DFT results

Formula; Space group; Functional; Result
Ca3Cu3Ge; No. 12; r2SCAN meta-GGA; bulk resistivity times mean free path along the axis where the product is largest 59.5 ×10⁻¹⁶ Ω m²
FeNi5; No. 12; r2SCAN meta-GGA; "bulk resistivity times mean free path along the axis where the product is largest 9.59 ×10⁻¹⁶ Ω m²; spin polarization of the current 54 %"
RbBi4S6; No. 63; r2SCAN+rVV10; bulk resistivity times mean free path along the axis where the product is largest 561 ×10⁻¹⁶ Ω m²
TaCrB3; Cmcm; r2SCAN meta-GGA; bulk resistivity times mean free path along the axis where the product is largest 20.2 ×10⁻¹⁶ Ω m²
La8PdGa2; C2/m; r2SCAN meta-GGA; bulk resistivity times mean free path along the axis where the product is largest 43.6 ×10⁻¹⁶ Ω m²
La2ZnTe; Cmcm; r2SCAN+rVV10; bulk resistivity times mean free path along the axis where the product is largest 324 ×10⁻¹⁶ Ω m²
Sr3Ir2Sn2; Pbcm; r2SCAN meta-GGA; bulk resistivity times mean free path along the axis where the product is largest 108 ×10⁻¹⁶ Ω m²
NiPd4AlP; P4/mmm; r2SCAN meta-GGA; bulk resistivity times mean free path along the axis where the product is largest 38.9 ×10⁻¹⁶ Ω m²
TaCo3Ga2; No. 164; r2SCAN meta-GGA; "bulk resistivity times mean free path along the axis where the product is largest 40.9 ×10⁻¹⁶ Ω m²; spin polarization of the current 88 %"
Mo6Co7; R-3m; r2SCAN meta-GGA; "bulk resistivity times mean free path along the axis where the product is largest 19.4 ×10⁻¹⁶ Ω m²; spin polarization of the current 41 %"
In5Ga2Sn4; No. 10; r2SCAN meta-GGA; bulk resistivity times mean free path along the axis where the product is largest 15.2 ×10⁻¹⁶ Ω m²
Ba4Pd; No. 10; r2SCAN+rVV10; "bulk resistivity times mean free path along the axis where the product is largest 97.9 ×10⁻¹⁶ Ω m²; spin polarization of the current -10 %"
Sc5TeSe4; No. 71; r2SCAN meta-GGA; bulk resistivity times mean free path along the axis where the product is largest 14.6 ×10⁻¹⁶ Ω m²
Ta3Nb4Co6; No. 166; r2SCAN meta-GGA; bulk resistivity times mean free path along the axis where the product is largest 27.3 ×10⁻¹⁶ Ω m²
Ni2PtP; No. 63; r2SCAN meta-GGA; bulk resistivity times mean free path along the axis where the product is largest 19.0 ×10⁻¹⁶ Ω m²
SrPd3P; No. 99; r2SCAN meta-GGA; bulk resistivity times mean free path along the axis where the product is largest 20.1 ×10⁻¹⁶ Ω m²
NbPtSe4; No. 8; r2SCAN+rVV10; bulk resistivity times mean free path along the axis where the product is largest 101 ×10⁻¹⁶ Ω m²
RhCuSn4; No. 140; r2SCAN meta-GGA; bulk resistivity times mean free path along the axis where the product is largest 38.3 ×10⁻¹⁶ Ω m²
La5RuSn3; P63/mcm; r2SCAN meta-GGA; bulk resistivity times mean free path along the axis where the product is largest 63.6 ×10⁻¹⁶ Ω m²
La5P4O; No. 79; r2SCAN+rVV10; bulk resistivity times mean free path along the axis where the product is largest 46.5 ×10⁻¹⁶ Ω m²
BaLaNi2; Amm2; r2SCAN meta-GGA; bulk resistivity times mean free path along the axis where the product is largest 28.7 ×10⁻¹⁶ Ω m²
In3Te; No. 194; r2SCAN+rVV10; bulk resistivity times mean free path along the axis where the product is largest 19.7 ×10⁻¹⁶ Ω m²
Zn3Ga7; No. 12; r2SCAN meta-GGA; bulk resistivity times mean free path along the axis where the product is largest 7.44 ×10⁻¹⁶ Ω m²
La3IrSi2; No. 62; r2SCAN meta-GGA; bulk resistivity times mean free path along the axis where the product is largest 123 ×10⁻¹⁶ Ω m²